Simulation summary

Within PET-OMat-S (machine-learned potential), Cs₂SnF₂I₄ (I4/mmm) (remark: without LO-TO splitting) is found to have a highest optical phonon frequency at Γ of 492 cm⁻¹. Within DFT-r2SCAN, La₂ZnPdO₆ (P2₁/c) (remark: without LO-TO splitting) is found to have a highest optical phonon frequency at Γ of 610 cm⁻¹. Within DFT-r2SCAN, K₆Au₂IBr₃ (C2) (remark: without LO-TO splitting) is found to have a highest optical phonon frequency at Γ of 140 cm⁻¹. Within PET-MAD-S 1.6 (machine-learned potential), Al₂AsSb (P3m1) (remark: without LO-TO splitting) is found to have a highest optical phonon frequency at Γ of 352 cm⁻¹. Ca₄Al₂(CO₃)(OH)₁₂·5H₂O (P1) was studied in r2SCAN+rVV10 (remark: without LO-TO splitting), where its highest optical phonon frequency at Γ equals 3835 cm⁻¹. Within DFT-r2SCAN, SrCaTi₂N₄ (P4mm) (remark: without LO-TO splitting) is found to have a highest optical phonon frequency at Γ of 836 cm⁻¹. Sc₂InAl₃N₆ (P3̄m1) (+1.6% biaxial strain in the (0001) plane) was studied in DFT-PBEsol (remark: without LO-TO splitting), where its highest optical phonon frequency at Γ equals 712 cm⁻¹. Within rVV10, SnGeSe₃ (R3̄) (remark: without LO-TO splitting) is found to have a highest optical phonon frequency at Γ of 162 cm⁻¹.